First-principles data

Q: What does r²SCAN + spin-orbit coupling give for free holes in cadmium monoxide (space group R3m, #160) (remark: The undoped crystal's own electrons and holes change the coefficient by 10 μV/K or more up to 10¹⁹ per cm³ at 300 K, up to 10²⁰ at 600 K and up to 10²⁰ at 900 K, and the second set's often at heavier doping and lower temperature too. Those values, of which some even have their sign reversed, hang on the gap, and on giving electrons and holes the same relaxation time. r2SCAN usually makes a gap too narrow. HSE06 gives these bands a gap of 1.05 eV)?
A: The maximum PF/τ at 600 K is 31 ×10¹⁰ W/(m K² s) and the maximum PF/τ at 900 K is 49 ×10¹⁰ W/(m K² s).

Task: estimate the DFT (r2SCAN) result for ZnSiAsP (space group I212121) (at 300 K).
Answer: a-axis κph within one 100 nm crystallite 6.7 W m-1 K-1, b-axis lattice thermal conductivity of a single 100 nm grain 6.6 W m-1 K-1 and intragrain lattice thermal conductivity along c for a grain size of 100 nm 5.4 W m-1 K-1

Task: estimate the DFT (r2SCAN) result for CuSe2 (space group Pa-3).
Answer: superconducting gap parameter Δ 0.31 meV, superconducting gap spread 28 %, superconducting London penetration depth 66 nm, coherence length in the superconducting state 180 nm, Sommerfeld constant γ including the electron-phonon factor (1 + λ) 6.6 mJ/(K² mol of formula units) and spin-summed Fermi-level DOS 0.58 per eV per atom

Task: estimate the PET-OMat-S (machine-learned potential) result for ScZrCoSi2 (space group C2/m).
Answer: formation enthalpy -0.9 eV/atom

Task: estimate the DFT (r2SCAN) result for Zr3Rh2Cu (space group P4/mmm).
Answer: unscreened free-carrier plasma energy ħω_p 4.51 eV, minimum Drude plasma frequency over polarization directions 2.55 eV, energy of the lowest-lying plasmon 11.97 eV, plasmonic figure of merit −ε′/ε″ at 633 nm 0.66, solar absorptance at zero transmittance 37 % and visible light transmission (VLT) through a 10 nm film 41 %

Q: What does rev-vdW-DF2 give for ZrHfSnSe6 (space group P3m1)?
A: The cell volume per atom is 26 Å^3/atom.

Task: estimate the DFT (r2SCAN) result for Ag1 Au1 Ba1 Mg2 (space group I4mm, #107).
Answer: unscreened free-carrier plasma energy ħω_p 4.65 eV, minimum Drude plasma frequency over polarization directions 4.12 eV, energy of the lowest-lying plasmon 4.23 eV, above-plasmon transparency window width 0.00 eV, plasmonic figure of merit −ε′/ε″ at 633 nm 1.1 and solar absorptance at zero transmittance 26 %

Task: estimate the r²SCAN+DMFT at 600 K with a fixed double counting, paramagnetic result for As4 Ba2 Co1 Fe1 Zn2 (space group P-4m2, #115) (double counting: fixed, bands: r2scan, kelvin: 600).
Answer: charge gap of the paramagnetic DMFT solution 0.0 eV, largest long-lived local moment of the paramagnet along a single axis from dynamical mean-field theory 0.93 Bohr magnetons and largest instantaneous local magnetic moment along one axis from DMFT 2.11 Bohr magnetons

Task: estimate the r²SCAN+rVV10 result for TlH2SCl (space group Pmma).
Answer: formation enthalpy -0.5 eV/atom

Task: estimate the DFT (r2SCAN) result for Bi1 Ga1 Pd2 Ti2 (space group I-42d, #122).
Answer: u_rms,∥c(Ti, 298 K) 0.076 Å, rms displacement of Ti perpendicular to c at 298 K 0.078 Å, u_rms,∥c(Pd, 298 K) 0.078 Å, rms displacement of Pd perpendicular to c at 298 K 0.077 Å, u_rms,∥c(Ga, 298 K) 0.080 Å and rms displacement of Ga perpendicular to c at 298 K 0.085 Å

Task: estimate the r²SCAN+rVV10 result for Ir1 La4 Rh1 Te2 (space group P2/m, #10).
Answer: cell volume per atom 30 Å^3/atom

Q: What does DFT (r2SCAN) give for Sr2Pd4AgGe3 (space group P-4m2)?
A: The absorptive part of the interband relative permittivity at 3 eV is 7.2 and the absorptive part of the interband relative permittivity at 5 eV is 5.3.

Q: What does r²SCAN+rVV10 give for Fm-3m ThGe(100) on P2/c MgWO4(010)?
A: The d_min (film–substrate) is 2.51 Å and the interface dipole is 0.38 eV.

Q: What does r²SCAN+U give for O8 Sn1 V3 (space group P1, #1) (at 300 kelvin)?
A: The median heat-carrier MFP is 53 nm, the median speed of heat-carrying phonons is 3.9 km/s and the median lifetime of heat-carrying phonons is 12 ps.

Task: estimate the DFT (r2SCAN) result for C14 MgCo2.
Answer: reflectance dip wavelength 580 nm and reflectance at the dip 60 %

Q: What does DFT (r2SCAN) give for the (0001) surface of Y2PtSi3 (space group P6/mmm) (ending in 2 Y over PtSi3)?
A: The E_vac − EF is 3.7 eV.

Q: What does r²SCAN+rVV10 give for Na2 Pb2 S6 U1 (space group C2/m, #12)?
A: The bulk modulus B is 33 GPa.

Task: estimate the DFT (r2SCAN) result for Al3 Pd1 Sr1 (space group I4mm, #107).
Answer: mean net atomic charge of Sr from Bader analysis 1.34 e, mean net atomic charge of Pd from Bader analysis -2.59 e and mean net atomic charge of Al from Bader analysis 0.41 e

Task: estimate the r²SCAN+rVV10 result for KSi3As3 (space group Pmn21).
Answer: calculated density 3.26 g/cc, formation energy with respect to competing phases 31 meV atom⁻¹ and cohesion energy 3.80 eV/atom

Task: estimate the DFT-PBEsol result for the (11-20) face of Hf1 N2 Y1 (space group R-3m, #166) (t_film = 8.2 Å).
Answer: E_vac − EF 2.6 eV

Task: estimate the DFT (r2SCAN) result for K2 O2 Pt1 (space group Immm, #71).
Answer: cohesive energy with SOC 3.71 eV/atom

Task: estimate the PET-OMAD-S (machine-learned potential) result for B7NP6 (space group I-4m2) (remark: without LO-TO splitting).
Answer: highest-frequency Γ mode without LO–TO splitting 867 cm^-1

Q: What does hybrid DFT (HSE06) give for the (102) face of tellurium(IV) fluoride (space group P2_12_12_1, #19) (F termination above 2 F, F and Te2F3, from the bulk band edges)?
A: The VBM depth below vacuum is 9.1 eV.

Q: What does DFT (r2SCAN) give for ordered SrHf0.25Zr0.75O3 (space group P-1, #2) (remark: without LO-TO splitting)?
A: The highest-frequency Γ mode without LO–TO splitting is 794 cm^-1.